Simulation summary

formula & symmetry & system & theory & remark & result & experiment \\
\hline
bilayer of VRhTe$_4$ & - & - & r2SCAN+rVV10 & this method failed a lab check: work of separation & separation energy per unit area 0.428 J/m^2 & - \\
Ca-Pd-Ni-Zn compound Ca$_2$PdNiZn & Imm2, orthorhombic & under biaxial strain of +3% in the (001) plane & PET-OMat-S (machine-learned potential) & - & elastic strain energy 9.610 meV/atom; half-trace of the in-plane stress tensor (compression negative) 2.462 GPa & - \\
Sr-Ca-Ni compound SrCa$_2$Ni & C2/m, monoclinic & - & r2SCAN meta-GGA & - & bulk elastic modulus 21 GPa & - \\
Y$_3$Fe$_4$Si$_4$ (yttrium iron silicide) & I$\bar{4}$3m, cubic & - & HSE06 hybrid DFT & - & density of electronic states g(E) within roughly 0.4 eV on either side of the Fermi level 0.553 states/eV per atom & - \\
wurtzite-stannite Ag$_2$HgSnS$_4$ & - & - & r2SCAN+rVV10 & - & density ρ 5.67 g/cm3; decomposition energy ΔE$_d$ (compound minus competing phases) 17 meV/atom; cohesive energy of the solid 3.15 eV per atom & Ag2HgSnS4 (orthorhombic): density 5.774 g/cm³ (calculated from lattice parameters, X-ray) \\
Rh$_5$Ge$_7$ (rhodium germanide) & I4mm, tetragonal & - & r2SCAN meta-GGA & - & real part ε$_1$ of the complex permittivity for 633 nm light 6.1; ε$_2$ at 633 nm 23 & - \\
FeCoB (iron cobalt boride) & Ima2, orthorhombic & - & r2SCAN meta-GGA & - & maximum local magnetic moment 2.51 Bohr magnetons; net magnetization 1.63 T; magnitude of the spin polarisation P at the Fermi energy 60 %; ferromagnetic stabilization energy relative to the lowest competing magnetic order 141 meV per magnetic atom & - \\
Zr-W-Re compound Zr$_2$W$_3$Re & P6$_3$/mmc, hexagonal & (10$\bar{1}$1) face & r2SCAN meta-GGA & - & surface energy 3.17 J/m^2 & - \\
KMgIrCl$_6$ (potassium magnesium iridium chloride) & P$\bar{3}$1c, trigonal & - & r2SCAN+rVV10 & - & valence-band hole effective mass within the ab plane 6.5 m_e; hole effective mass along [001] 14 m_e & - \\
Bi3AsTe6 & R3m & - & HSE06 with spin–orbit coupling & - & intrinsic Seebeck coefficient at 300 K 16 uV/K & - \\
CuGeP$_2$ & I$\bar{4}$2d, tetragonal & - & r2SCAN meta-GGA & - & lowest q = 0 optical phonon frequency ν$_{opt}$ (minus sign if imaginary) 107.1 cm-1 & - \\
Y$_3$BC$_3$ & P4/mmm, tetragonal & - & r2SCAN meta-GGA & - & wavelength of the reflectance dip 560 nm; R at the reflectance dip 27 % & - \\
Sr$_2$P$_2$Se$_6$ & P2$_1$/c, monoclinic & neutral Sr vacancy (V$_\text{Sr}$), μ_Sr at the Sr-rich limit & r2SCAN+rVV10 & - & formation energy of the unrelaxed defect 7.67 eV; total moment difference (final − initial) 1.9 Bohr magnetons & - \\
ordered Hf$_{0.5}$Ti$_{0.5}$S$_2$ & P2$_1$, monoclinic & - & DFT (PBEsol) & - & formation enthalpy -1.38 eV per atom & - \\
ZrSn$_3$S$_5$BrTe$_2$ & Cm, monoclinic & small pair separation & r2SCAN meta-GGA & doubtful: the reference from which the result counts may be unsound & pairwise interaction energy ΔE$_{int}$ (positive = repulsive) -0.073 eV & - \\
CuAl3As2Se2 & P-4m2 & - & r2SCAN meta-GGA & - & Frohlich mass (hole) 0.91 m_e; Fröhlich-model mass m* of conduction electrons 0.63 m_e & - \\
C26H22N4O6 & P-1 & - & r2SCAN+rVV10 shifted to the HSE06 gap & - & calculated offset of the absorption onset above the band gap 0.02 eV; optical absorption edge at 10 μm⁻¹ (direct transitions only) 4.40 eV; direct-transition absorption coefficient α(589 nm) 0.00 per μm; maximum theoretical PV efficiency for a 0.5-micrometer-thick absorber (direct absorption only) 5.6 % & - \\
Ta-Cr-Co compound Ta$_2$Cr$_3$Co & R$\bar{3}$m, rhombohedral & - & r2SCAN meta-GGA & - & net magnetization 0.49 T; spin polarization at E$_F$ -9 % & - \\
C$_6$H$_6$CdN$_{10}$O$_2$S & P$\bar{1}$, triclinic & - & r2SCAN+rVV10 & - & energy above the hull (EAH) 405 meV/atom; cohesive energy of the solid 4.53 eV per atom; density ρ 2.12 g/cm3 & - \\
Mg2Rh2B & Cmce & - & r2SCAN meta-GGA & - & density ρ 6.31 g/cm3; cohesive energy of the solid 4.64 eV per atom; density of states at the Fermi energy 0.16 per eV per atom & - \\
NiSi$_3$ (nickel silicide) & P2$_1$/m, monoclinic & - & r2SCAN meta-GGA & - & nearest-neighbour Ni–Si distance 2.28 Å & - \\
Mg-Ag-Au-Ga compound Mg$_2$AgAuGa & P2$_1$/m, monoclinic & - & r2SCAN meta-GGA & - & calculated energy gap including spin-orbit interaction 0.00 eV & - \\
GdGaO3 & Pnma & - & r2SCAN meta-GGA & - & average linear TEC at T = 100 K 3.3 10⁻⁶/K; average linear TEC at T = 200 K 6.6 10⁻⁶/K; average linear TEC at T = 300 K 8.2 10⁻⁶/K; average linear TEC at T = 400 K 9.0 10⁻⁶/K; average linear TEC at T = 500 K 9.4 10⁻⁶/K; average linear TEC at T = 700 K 9.8 10⁻⁶/K & - \\
ScGaTi4Nb2O16 & P2 & - & r2SCAN meta-GGA & - & formation enthalpy -3.12 eV per atom & - \\